| Crystal | Symmetry | Method | Unit cell volume (8 atoms) [Å³] | Volume per atom [Å³] |
|---|---|---|---|---|
| F1 Li2 Pt1 | P63/mmc | r2SCAN+rVV10 | 85.52 | 10.69 |